[r²SCAN] EuInGe2O7 (C2): effective mass mn* for electrons 22° away from [101] = 11 m₀, electron m* (∥ b) = 17 m₀, effective mass mn* for electrons 2° away from [10−1] = 33 m₀
[r²SCAN] Sr4V2O9 (P-3c1): in-plane electron effective mass m*ab = 24 m₀, electron effective mass along the c axis = 8.0 m₀
[r2SCAN+rVV10] C10H20N4O4S (P-1): electron effective mass along the a axis = 6.2 m₀
[r2SCAN+U+rVV10] NaMnIn2Cl5 (Cmc21): electron effective mass along the a axis = 0.37 m₀, electron effective mass along the c axis = 0.61 m₀
[r2SCAN+rVV10] Rb2LiAlP2 (Ibam): electron effective mass along the c axis = 0.39 m₀, electron m* (∥ b) = 0.61 m₀, electron effective mass along the a axis = 0.65 m₀
[r2SCAN+rVV10] Ba5O4(OH)2 (P-3m1): in-plane electron effective mass m*ab = 0.59 m₀, electron effective mass along the c axis = 6.8 m₀
[r²SCAN] LiAgF2 (C2/m): effective electron mass at 15° to the c direction = 0.58 m₀, electron m* (∥ b) = 1.8 m₀, mn* at 15° to the bc-plane normal = 1.8 m₀
[r2SCAN+rVV10] Ba2ScPaS6 (P21/c): electron m* (∥ b) = 18 m₀, mn* at 5° to the bc-plane normal = 21 m₀, effective electron mass at 5° to the c direction = 22 m₀
[r2SCAN+rVV10] Pa2Br5 (P21/m): electron m* (∥ b) = 6.8 m₀, mn* at 3° to the bc-plane normal = 41 m₀
[r2SCAN+rVV10] K3AlAs2 (P-1): effective mass mn* for electrons 13° away from [1−1−1] = 0.26 m₀, mn* at 19° to the bc-plane normal = 0.27 m₀, electron effective mass me* (21° off the b-axis) = 0.28 m₀
[r2SCAN+rVV10] Rb2PdSe16 (P-4b2): in-plane electron effective mass m*ab = 0.61 m₀, electron effective mass along the c axis = 1.0 m₀
[r2SCAN+rVV10] C16H22Cl2N2O6PdS2 (P-1): electron effective mass me* (10° off the b-axis) = 18 m₀, effective mass of electrons at an angle of 7° to the crystallographic a axis = 24 m₀
[r2SCAN+rVV10] K2YBiTe4 (P2/m): electron m* (∥ b) = 0.16 m₀, effective mass of electrons at an angle of 4° to the crystallographic a axis = 0.33 m₀, electron effective mass at 4° from c* = 0.81 m₀
[r2SCAN+rVV10] Cs2Ac2USe6 (C2/m): electron effective mass along the a axis = 4.6 m₀, electron m* (∥ b) = 14 m₀
[r2SCAN+rVV10] C24H26N8 (P-1): effective mass mn* for electrons 14° away from [1−1−1] = 2.0 m₀, electron effective mass me* (12° off the b-axis) = 14 m₀, effective mass mn* for electrons 19° away from [111] = 18 m₀
[r2SCAN+rVV10] KIrH2Cl8 (P-1): electron effective mass me* (2° off the b-axis) = 2.3 m₀, effective mass mn* for electrons 20° away from [10−1] = 40 m₀
[r2SCAN+rVV10] C12H19N3O4 (Pc): electron effective mass at 7° from c* = 5.7 m₀, effective mass of electrons at an angle of 7° to the crystallographic a axis = 22 m₀
[r2SCAN+rVV10] Zn(H2SO4)2(HSO4)2 (P21/c): effective mass of electrons at an angle of 16° to the crystallographic a axis = 0.57 m₀, electron m* (∥ b) = 0.60 m₀, electron effective mass at 16° from c* = 0.63 m₀
[r2SCAN+rVV10] FrLaZnSe3 (Cmcm): electron effective mass along the a axis = 0.25 m₀, electron effective mass along the c axis = 0.33 m₀, electron m* (∥ b) = 0.56 m₀
[r2SCAN+rVV10] Rb2Ag2SnCl6 (C2/m): electron effective mass at 22° from c* = 0.45 m₀, electron m* (∥ b) = 0.58 m₀, effective mass mn* for electrons 2° away from [10−1] = 0.89 m₀
[r2SCAN+U] BaMnF4 (barium manganese fluoride) (Cmc21): electron m* (∥ b) = 0.55 m₀, electron effective mass along the c axis = 0.56 m₀, electron effective mass along the a axis = 0.61 m₀
[r2SCAN+rVV10] CuS2Cl (P21/c): electron m* (∥ b) = 0.86 m₀, effective mass mn* for electrons 25° away from [101] = 2.0 m₀, effective mass mn* for electrons 2° away from [10−1] = 5.4 m₀
[r²SCAN] PrPS (Pnma): electron m* (∥ b) = 0.30 m₀, electron effective mass along the a axis = 0.31 m₀, electron effective mass along the c axis = 0.40 m₀
[r²SCAN] NbON (niobium oxynitride) (P21/m): electron m* (∥ b) = 0.49 m₀, effective mass mn* for electrons 15° away from [10−1] = 0.55 m₀, effective mass mn* for electrons 3° away from [101] = 1.3 m₀